DFT results

Task: estimate the r²SCAN result for La$_{2}$Cr$_{3}$O$_{12}$ [Fddd, No. 70].
Answer: bulk over shear modulus 3.15, longitudinal sound speed 4.77 km/s, transverse sound speed 2.25 km/s, mean sound speed 2.53 km/s, Debye temperature 301 K and minimum lattice thermal conductivity 0.82 W/(m K)

Task: estimate the RPA@PBEsol result for TiCoPtZn [F$\bar{4}$3m, No. 216] (remark: not the ground state; doubtful: it includes the strain energy of another functional's geometry).
Answer: formation energy -0.56 eV per atom

Q: What does r²SCAN give for NiPtS$_{2}$ [Pmmm, No. 47]?
A: The volume is 17.1 Å³ per atom.

Task: estimate the M06-SX result for Cd3Zn3SSe5 [P3m1].
Answer: mean electron effective mass 0.13 electron masses